Computed values

Ag<sub>2</sub>KS<sub>4</sub>Sb (No. 121) by r2SCAN and r2SCAN+rVV10 (remark: has imaginary modes) -> high-frequency relative permittivity 6.06, ε<sub>0</sub> − ε<sub>∞</sub> 3.69, index of refraction 2.46, linear birefringence 0.256, below-bandgap Fresnel reflectance 0.178, electronic contribution to the polarizability 29.5 Å³ per formula unit